Calculated properties

r2SCAN with HSE06 band edges gives interstitial H in Bi12TiO20 [I23] (in the growth that favours it most) a formation energy with Fermi level at valence band top (charge +1) of -1.56 eV and a formation energy with Fermi level at valence band top (charge -1) of 4.15 eV.
r²SCAN predicts that niobium(II) sulfide [P-6m2, #187] has an absorption of a small sphere in water (400 to 700 nm) of 12 μm²/μm³ and an absorption of a small sphere in water (700 to 1350 nm) of 9.3 μm²/μm³.
HSE06 gives TiWO5 [C2/c, #15] a net magnetic moment of 0.00 μB per atom.
r²SCAN predicts that ZrNbB4 [P6/mmm, #191] has a phonon energy below which half of the resistivity at 77 K lies of 26 meV.
r²SCAN gives Rh5Ga2P [Pbam, #55] an electrons per atom (filled shells, P 3p) of 3.3 and a band centre from the Fermi level (filled shells, P 3p) of -5.59 eV.
r²SCAN predicts that Ba2TaN3 [Cmce] (remark: has imaginary modes) has an electronic permittivity of 5.73, a refractive index of 2.39, a birefringence of 0.069, a reflectance below the gap of 0.169, an electronic polarisability of 17.9 Å³ per formula unit and a highest polar longitudinal frequency of 975 cm-1.
r²SCAN predicts that Ti6NiIn2 [P-62m, #189] has a field gradient Vzz (Ni) of 8.63 ×10²¹ V/m², a field gradient's asymmetry (Ni) of 0.04, a quadrupole coupling size (Ni) of 33.8 MHz, a highest NQR line (Ni) of 16.9 MHz, a field gradient Vzz (In) of 16.5 ×10²¹ V/m² and a field gradient's asymmetry (In) of 0.03.
r2SCAN with HSE06 band edges gives a holmium substitutional on magnesium in dolomite-type MgSn(BO3)2 (at the defect's most favorable μ limit) a formation energy with Fermi level in mid gap of 0.22 eV.
r2SCAN+rVV10 gives amorphous La–Hf–Zr–Te–O (21.8 at.% La, 11.5 at.% Hf, 1.8 at.% Zr, 1.8 at.% Te and 63 at.% O) (remark: a learned potential made the glass) a harmonic heat capacity (500 K) of 0.354 J/(g K) and a harmonic heat capacity (600 K) of 0.363 J/(g K).
r2SCAN+rVV10 with HSE06 band edges predicts that Sn on Sb's site in rhombohedral Sb2Te3 [R-3m] (in the growth that favours it most) has a formation energy with Fermi level in mid gap of -0.23 eV.
r2SCAN+U gives strontium cobalt tungstate [P-1, #2] a field gradient Vzz (Sr) of -2.95 ×10²¹ V/m², a field gradient's asymmetry (Sr) of 0.52, a quadrupole coupling size (Sr) of 21.8 MHz, a highest NQR line (Sr) of 3.55 MHz, a field gradient Vzz (Co) of 10.2 ×10²¹ V/m² and a field gradient's asymmetry (Co) of 0.18.
r2SCAN + spin-orbit coupling predicts that electrons in lead uranate [Pbcm, #57] (remark: The undoped crystal's own electrons and holes change the coefficient by 10 μV/K or more up to 10¹⁸ per cm³ at 900 K, and the second set's often at heavier doping and lower temperature too. Those values hang on the gap, and on giving electrons and holes the same relaxation time. r2SCAN usually makes a gap too narrow. HSE06 gives these bands a gap of 2.77 eV; The electrons are so heavy that they may hop rather than move in bands, which the calculation assumes) has a Seebeck coefficient at 900 K (doping 1e+18 per cm³) of -296 μV/K, a Seebeck coefficient at 900 K (doping 1e+19 per cm³) of -628 μV/K, a Seebeck coefficient at 900 K (doping 1e+20 per cm³) of -437 μV/K and a Seebeck coefficient at 900 K (doping 1e+21 per cm³) of -238 μV/K.